DFT results

* barium aluminate (Ama2): r2SCAN meta-GGA energy offset between the first and second valence bands 0.15 eV
* BaGeF4 (P4/nmm): r²SCAN+rVV10 energy offset between the first and second valence bands 0.00 eV
* Rb2Ag2SeS (Amm2): r²SCAN+rVV10 energy offset between the first and second valence bands 0.01 eV
* Hf(P2S6)2 (I41/a): r2SCAN meta-GGA energy offset between the first and second valence bands 0.00 eV
* PbSe (I4/mmm): r²SCAN+rVV10 energy offset between the first and second valence bands 0.80 eV
* Lu2GeO5 (C2/c): r2SCAN meta-GGA energy offset between the first and second valence bands 0.14 eV
* PbN2H6F2 (C2/m): r²SCAN+rVV10 energy offset between the first and second valence bands 1.95 eV
* Bi2LaCs3Se6 (C2/m): r²SCAN+rVV10 energy offset between the first and second valence bands 0.05 eV
* (H3O)F (Pnma): r²SCAN+rVV10 energy offset between the first and second valence bands 0.00 eV
* C13H7F4N (Pc): r²SCAN+rVV10 energy offset between the first and second valence bands 0.00 eV
* Li3TlN4O12 (R32): r2SCAN meta-GGA energy offset between the first and second valence bands 0.05 eV
* NaTlCaBr4 (Imma): r²SCAN+rVV10 energy offset between the first and second valence bands 0.00 eV